DFT results

Q: What does r2SCAN meta-GGA give for Ba$_{3}$LaAl$_{8}$ in R3m (remark: metallic, and in good metals electrons carry most of the heat)?
A: The ratio of bulk modulus to shear modulus is 1.35, the v$_{l}$ is 4.81 km s⁻¹, the v$_{t}$ is 2.94 km s⁻¹, the average elastic wave velocity v$_{m}$ is 3.25 km s⁻¹, the Debye temperature is 332 K and the minimum lattice thermal conductivity κ$_{min}$ is 0.70 W/m-K.

Task: estimate the r2SCAN meta-GGA result for Ca$_{5}$Si$_{3}$F in I4/mcm (remark: metallic, and in good metals electrons carry most of the heat).
Answer: ratio of bulk modulus to shear modulus 1.36, v$_{l}$ 6.43 km s⁻¹, v$_{t}$ 3.92 km s⁻¹, average elastic wave velocity v$_{m}$ 4.33 km s⁻¹, Debye temperature 448 K and minimum lattice thermal conductivity κ$_{min}$ 0.96 W/m-K

Q: What does r2SCAN meta-GGA give for Pd$_{3}$PtAl$_{4}$ in R3 (remark: metallic, and in good metals electrons carry most of the heat)?
A: The ratio of bulk modulus to shear modulus is 2.25, the v$_{l}$ is 5.59 km s⁻¹, the v$_{t}$ is 2.95 km s⁻¹, the average elastic wave velocity v$_{m}$ is 3.30 km s⁻¹, the Debye temperature is 404 K and the minimum lattice thermal conductivity κ$_{min}$ is 1.1 W/m-K.

Q: What does r2SCAN meta-GGA give for Cu$_{2}$C$_{2}$N$_{3}$H$_{2}$Br$_{2}$ in C2/c?
A: The ratio of bulk modulus to shear modulus is 3.44, the v$_{l}$ is 3.22 km s⁻¹, the v$_{t}$ is 1.48 km s⁻¹, the average elastic wave velocity v$_{m}$ is 1.66 km s⁻¹, the Debye temperature is 203 K and the minimum lattice thermal conductivity κ$_{min}$ is 0.58 W/m-K.

Task: estimate the r2SCAN meta-GGA result for Ca$_{2}$MgAu$_{2}$Ga$_{3}$ in Cm (remark: metallic, and in good metals electrons carry most of the heat).
Answer: ratio of bulk modulus to shear modulus 1.95, v$_{l}$ 3.95 km s⁻¹, v$_{t}$ 2.18 km s⁻¹, average elastic wave velocity v$_{m}$ 2.43 km s⁻¹, Debye temperature 264 K and minimum lattice thermal conductivity κ$_{min}$ 0.62 W/m-K

Task: estimate the r2SCAN meta-GGA result for MgNi$_{4}$Sn$_{6}$ in I$\bar{4}$2m (remark: metallic, and in good metals electrons carry most of the heat).
Answer: ratio of bulk modulus to shear modulus 2.88, v$_{l}$ 4.20 km s⁻¹, v$_{t}$ 2.04 km s⁻¹, average elastic wave velocity v$_{m}$ 2.30 km s⁻¹, Debye temperature 256 K and minimum lattice thermal conductivity κ$_{min}$ 0.65 W/m-K

Task: estimate the r2SCAN meta-GGA result for Sc$_{3}$NiRu$_{2}$Sn$_{3}$ in P$\bar{6}$2m (remark: metallic, and in good metals electrons carry most of the heat).
Answer: ratio of bulk modulus to shear modulus 2.50, v$_{l}$ 5.07 km s⁻¹, v$_{t}$ 2.59 km s⁻¹, average elastic wave velocity v$_{m}$ 2.90 km s⁻¹, Debye temperature 329 K and minimum lattice thermal conductivity κ$_{min}$ 0.83 W/m-K

Task: estimate the r2SCAN meta-GGA result for La2MgIr2 in Immm (remark: metallic, and in good metals electrons carry most of the heat).
Answer: ratio of bulk modulus to shear modulus 5.09, v$_{l}$ 3.45 km s⁻¹, v$_{t}$ 1.36 km s⁻¹, average elastic wave velocity v$_{m}$ 1.54 km s⁻¹, Debye temperature 161 K and minimum lattice thermal conductivity κ$_{min}$ 0.42 W/m-K

Q: What does r2SCAN meta-GGA give for Ti$_{6}$IrAs$_{2}$ in P$\bar{6}$2m (remark: metallic, and in good metals electrons carry most of the heat)?
A: The ratio of bulk modulus to shear modulus is 1.95, the v$_{l}$ is 5.83 km s⁻¹, the v$_{t}$ is 3.22 km s⁻¹, the average elastic wave velocity v$_{m}$ is 3.59 km s⁻¹, the Debye temperature is 422 K and the minimum lattice thermal conductivity κ$_{min}$ is 1.1 W/m-K.

Q: What does r2SCAN meta-GGA give for Cu$_{2}$Ag$_{3}$Zn$_{4}$ in C2/m (remark: metallic, and in good metals electrons carry most of the heat)?
A: The ratio of bulk modulus to shear modulus is 3.84, the v$_{l}$ is 4.10 km s⁻¹, the v$_{t}$ is 1.80 km s⁻¹, the average elastic wave velocity v$_{m}$ is 2.04 km s⁻¹, the Debye temperature is 249 K and the minimum lattice thermal conductivity κ$_{min}$ is 0.72 W/m-K.

Task: estimate the r2SCAN meta-GGA result for ScMn$_{2}$B$_{4}$ in Immm (remark: metallic, and in good metals electrons carry most of the heat).
Answer: ratio of bulk modulus to shear modulus 1.04, v$_{l}$ 9.45 km s⁻¹, v$_{t}$ 6.13 km s⁻¹, average elastic wave velocity v$_{m}$ 6.73 km s⁻¹, Debye temperature 957 K and minimum lattice thermal conductivity κ$_{min}$ 2.8 W/m-K

Task: estimate the r2SCAN meta-GGA result for BaPdSi$_{4}$ in C2/m (remark: metallic, and in good metals electrons carry most of the heat).
Answer: ratio of bulk modulus to shear modulus 1.35, v$_{l}$ 5.18 km s⁻¹, v$_{t}$ 3.17 km s⁻¹, average elastic wave velocity v$_{m}$ 3.50 km s⁻¹, Debye temperature 380 K and minimum lattice thermal conductivity κ$_{min}$ 0.86 W/m-K

Task: estimate the r2SCAN meta-GGA result for TiFe$_{6}$Si$_{5}$ in Immm (remark: metallic, and in good metals electrons carry most of the heat).
Answer: ratio of bulk modulus to shear modulus 1.59, v$_{l}$ 8.46 km s⁻¹, v$_{t}$ 4.95 km s⁻¹, average elastic wave velocity v$_{m}$ 5.49 km s⁻¹, Debye temperature 746 K and minimum lattice thermal conductivity κ$_{min}$ 2.1 W/m-K

Q: What does r2SCAN meta-GGA give for Sc2S3 in Fddd?
A: The ratio of bulk modulus to shear modulus is 1.48, the v$_{l}$ is 6.37 km s⁻¹, the v$_{t}$ is 3.80 km s⁻¹, the average elastic wave velocity v$_{m}$ is 4.21 km s⁻¹, the Debye temperature is 451 K and the minimum lattice thermal conductivity κ$_{min}$ is 1.0 W/m-K.

Q: What does r2SCAN+U+rVV10 give for Ti$_{3}$SeCl$_{7}$ in P3?
A: The ratio of bulk modulus to shear modulus is 1.68, the v$_{l}$ is 3.45 km s⁻¹, the v$_{t}$ is 1.99 km s⁻¹, the average elastic wave velocity v$_{m}$ is 2.21 km s⁻¹, the Debye temperature is 229 K and the minimum lattice thermal conductivity κ$_{min}$ is 0.50 W/m-K.

Q: What does r2SCAN meta-GGA give for ErCuIn in P$\bar{6}$2m (remark: metallic, and in good metals electrons carry most of the heat)?
A: The ratio of bulk modulus to shear modulus is 1.90, the v$_{l}$ is 3.97 km s⁻¹, the v$_{t}$ is 2.21 km s⁻¹, the average elastic wave velocity v$_{m}$ is 2.46 km s⁻¹, the Debye temperature is 269 K and the minimum lattice thermal conductivity κ$_{min}$ is 0.63 W/m-K.

Q: What does r2SCAN meta-GGA give for Ni$_{5}$GeP in P4/mmm (remark: metallic, and in good metals electrons carry most of the heat)?
A: The ratio of bulk modulus to shear modulus is 2.65, the v$_{l}$ is 6.16 km s⁻¹, the v$_{t}$ is 3.09 km s⁻¹, the average elastic wave velocity v$_{m}$ is 3.46 km s⁻¹, the Debye temperature is 460 K and the minimum lattice thermal conductivity κ$_{min}$ is 1.4 W/m-K.

Task: estimate the r2SCAN meta-GGA result for YFe$_{2}$Al in Pmma (remark: metallic, and in good metals electrons carry most of the heat).
Answer: ratio of bulk modulus to shear modulus 1.64, v$_{l}$ 5.48 km s⁻¹, v$_{t}$ 3.18 km s⁻¹, average elastic wave velocity v$_{m}$ 3.53 km s⁻¹, Debye temperature 406 K and minimum lattice thermal conductivity κ$_{min}$ 0.98 W/m-K

Task: estimate the r2SCAN meta-GGA result for MnFeAs$_{4}$ in P2/m (remark: metallic, and in good metals electrons carry most of the heat).
Answer: ratio of bulk modulus to shear modulus 1.27, v$_{l}$ 5.51 km s⁻¹, v$_{t}$ 3.41 km s⁻¹, average elastic wave velocity v$_{m}$ 3.76 km s⁻¹, Debye temperature 439 K and minimum lattice thermal conductivity κ$_{min}$ 1.1 W/m-K

Task: estimate the r2SCAN+rVV10 result for CaLa2Se4 in P2/m.
Answer: ratio of bulk modulus to shear modulus 1.62, v$_{l}$ 3.95 km s⁻¹, v$_{t}$ 2.30 km s⁻¹, average elastic wave velocity v$_{m}$ 2.55 km s⁻¹, Debye temperature 241 K and minimum lattice thermal conductivity κ$_{min}$ 0.48 W/m-K

Task: estimate the r2SCAN meta-GGA result for CoInTiSe$_{3}$ in P2$_{1}$/m.
Answer: ratio of bulk modulus to shear modulus 1.46, v$_{l}$ 3.18 km s⁻¹, v$_{t}$ 1.90 km s⁻¹, average elastic wave velocity v$_{m}$ 2.10 km s⁻¹, Debye temperature 221 K and minimum lattice thermal conductivity κ$_{min}$ 0.48 W/m-K

Q: What does r2SCAN meta-GGA give for Ag2InAsS4 in P1?
A: The ratio of bulk modulus to shear modulus is 2.61, the v$_{l}$ is 3.32 km s⁻¹, the v$_{t}$ is 1.67 km s⁻¹, the average elastic wave velocity v$_{m}$ is 1.87 km s⁻¹, the Debye temperature is 202 K and the minimum lattice thermal conductivity κ$_{min}$ is 0.49 W/m-K.

Task: estimate the r2SCAN meta-GGA result for YSc$_{9}$Zr$_{2}$ in P4/mmm (remark: metallic, and in good metals electrons carry most of the heat).
Answer: ratio of bulk modulus to shear modulus 1.78, v$_{l}$ 5.18 km s⁻¹, v$_{t}$ 2.94 km s⁻¹, average elastic wave velocity v$_{m}$ 3.26 km s⁻¹, Debye temperature 331 K and minimum lattice thermal conductivity κ$_{min}$ 0.71 W/m-K

Q: What does r2SCAN meta-GGA give for YNbN$_{2}$ in P6$_{3}$/mmc?
A: The ratio of bulk modulus to shear modulus is 1.48, the v$_{l}$ is 8.10 km s⁻¹, the v$_{t}$ is 4.83 km s⁻¹, the average elastic wave velocity v$_{m}$ is 5.35 km s⁻¹, the Debye temperature is 692 K and the minimum lattice thermal conductivity κ$_{min}$ is 1.9 W/m-K.